DFT results

Q: What does r2SCAN meta-GGA give for Hf4CB3 (space group P4/mmm)?
A: The ab-plane electron-phonon resistivity at 300 K is 8.020 uOhm cm, the c-axis ρ$_{e}$-ph at 300 K is 20.73 uOhm cm, the λ is 0.352 and the conduction-electron mean free path at 300 K is 10.57 nm.

Q: What does DFT (PBEsol) give for SnAuTi$_{4}$C$_{2}$ (space group P$\bar{6}$m2) (at the lattice parameters of V$_{4}$AuSnC$_{2}$)?
A: The ab-plane electron-phonon resistivity at 300 K is 27.68 uOhm cm, the c-axis ρ$_{e}$-ph at 300 K is 50.17 uOhm cm and the conduction-electron mean free path at 300 K is 5.597 nm.

Q: What does r2SCAN meta-GGA give for AlGaNi$_{2}$ (space group P6$_{3}$/mmc)?
A: The ab-plane electron-phonon resistivity at 300 K is 5.873 uOhm cm, the c-axis ρ$_{e}$-ph at 300 K is 10.57 uOhm cm, the λ is 0.224 and the conduction-electron mean free path at 300 K is 13.61 nm.

Q: What does DFT (PBEsol) give for Al$_{4}$Ag (space group P$\bar{6}$m2)?
A: The ab-plane electron-phonon resistivity at 300 K is 6.797 uOhm cm, the c-axis ρ$_{e}$-ph at 300 K is 11.41 uOhm cm, the λ is 0.474 and the conduction-electron mean free path at 300 K is 11.82 nm.